Computed values

We ran r2SCAN on LiO8 in Cm (3 GPa) (remark: doubtful: two programs disagree under PBEsol) and found that its maximum distance from Li to its first-shell neighbors is 2.162 Å.